DFT results

At the PBE level, CuAl2-type Ta2Ni (space group I4/mcm) shows a volume of the unit cell of 188.8 Å³ and a number of formula units Z of 4. At the r²SCAN+U+rVV10 level, tricobalt tellurate (Co3TeO6) (space group R3) shows a cell volume V (hexagonal axes, 30 atoms) of 321.0 Å³. According to rVV10, WSTe (space group Pm) has a conventional cell volume of 135.5 Å³ and a number of atoms in the cell of 6. At the r2SCAN level, Hf3Os2Bi2 (space group I4/mmm) shows a unit cell volume of 313.5 Å³ and a number of atoms in the cell of 14. According to PET-OMat-S (machine-learned potential), rubidium hexachlorostannate (Rb2SnCl6) (space group P-3m1) has a volume of the conventional unit cell of 294.0 Å³ and a number of formula units Z of 1. According to PBE+D3(BJ), Li2AgN (space group P4/mmm) has a unit cell volume of 61.12 Å³ and a number of atoms in the cell of 4. At the r2SCAN level, GaCsTe2 (space group C2) shows a unit cell volume (16 atoms) of 769.6 Å³. According to PET-OMat-S+D3(BJ) (machine-learned potential), Li3H3I2ClBr3 (space group Cm) has a unit-cell volume of 577.2 Å³ and a number of atoms in the cell of 24. According to PBE, La2TeSO2 (space group Aem2) has a volume of the conventional unit cell (Z = 4) of 519.9 Å³ and a volume per atom of 21.66 Å³. At the PBEsol+D3(BJ) level, Na5HBr3F (space group Cm) shows a unit-cell volume of 403.3 Å³ and a number of formula units Z of 2. At the PBEsol level, In4Ga3As4Sb3 (space group R3m) shows a volume of the unit cell (hexagonal axes) of 1192 Å³ and a number of formula units Z of 3. At the PBEsol level, SnAs2O7 (space group P63/m) shows a cell volume of 310.8 Å³, a number of atoms in the cell of 20 and a volume per atom of 15.54 Å³.